First-principles data

| Crystal | Symmetry | System | Functional | Result |
|---|---|---|---|---|
| tetragonal Ag2MgS4Ti | #82 | - | r²SCAN | root-mean-square displacement of silver along the c axis at 298 K 0.196 Å; 298 K rms displacement ⟨u_⊥c²⟩^(1/2) of silver atoms 0.185 Å; root-mean-square displacement of magnesium along the c axis at 298 K 0.140 Å; 298 K rms displacement ⟨u_⊥c²⟩^(1/2) of magnesium atoms 0.141 Å; root-mean-square displacement of titanium along the c axis at 298 K 0.111 Å; 298 K rms displacement ⟨u_⊥c²⟩^(1/2) of titanium atoms 0.113 Å |
| orthorhombic CrRu6V5 | #65 | - | r²SCAN | EFG Vzz (Cr) -0.74 ×10²¹ V/m²; η of the EFG at Cr 0.69; size of the Cr NMR quadrupolar coupling CQ 2.67 MHz; highest-frequency Cr NQR line 1.44 MHz |
| orthorhombic MgS3Zn2 | #44 | - | r²SCAN | centre of the most intense infrared absorption band 293 cm⁻¹; intensity of the strongest IR band 412 km/mol; infrared intensity sum 1864 km/mol; largest ωLO among the polar modes 404 cm⁻¹ |
| hexagonal ScZn2(10-11) surface | #194 | terminated by a half layer of ScZn over Zn | r²SCAN | WF 3.72 eV |